First-principles data

r²SCAN run on Ti2Zn3Ge [Cmcm] finished: cell volume (24 atoms) = 356.9 Å³, volume per atom = 14.87 Å³
GGA-PBEsol run on LiNbRhGa [F-43m] finished: cell volume = 223.0 Å³, number of atoms in the cell = 16, volume per atom = 13.94 Å³
r²SCAN run on YSc15Zr4 [P4/mmm] finished: cell volume V = 498.8 Å³, number of atoms in the cell = 20
rVV10 run on Hf3S3SeTe2 [P31m] finished: volume of the conventional unit cell = 236.7 Å³, number of atoms in the cell = 9
r²SCAN run on Mg2Al3 [R-3m] finished: unit-cell volume (hexagonal axes, Z = 3) = 276.4 Å³, volume per atom = 18.43 Å³
r²SCAN run on Ni3Mo2N4 [R-3m] finished: cell volume V (hexagonal axes, 27 atoms) = 260.0 Å³
r²SCAN run on Cu2PtSi [C2/c] finished: unit cell volume = 410.9 Å³, number of formula units Z = 8, volume per atom = 12.84 Å³
MACE-MPA-0 (machine-learned potential) run on MgLuCu2 [Cmcm] finished: unit cell volume (16 atoms) = 303.0 Å³
MACE-MPA-0 (machine-learned potential) run on GaAl2Sb3 [Imm2] finished: unit-cell volume = 358.6 Å³, number of atoms in the cell = 12
r²SCAN run on Rb2BaCu [P-3m1] finished: unit-cell volume = 478.3 Å³, number of formula units Z = 2
PET-OMat-S+D3(BJ) (machine-learned potential) run on Al2B3N5 [Imm2] finished: volume of the unit cell (20 atoms) = 151.1 Å³
r²SCAN+rVV10 run on In2GeSe5 [Pc] finished: unit cell volume (64 atoms) = 1812 Å³
r²SCAN run on SrAl2As2 [P6_3/mmc] finished: cell volume V (10 atoms) = 247.8 Å³
r²SCAN run on OsGa2 [I4/mmm] finished: cell volume V = 84.44 Å³, number of atoms in the cell = 6, volume per atom = 14.07 Å³
r²SCAN run on La2Pd3ZnSn4 [P-4m2] finished: unit cell volume (Z = 1) = 227.8 Å³
r²SCAN run on MgHfPd4Zn2 [P4/mmm] finished: unit-cell volume = 123.1 Å³, number of atoms in the cell = 8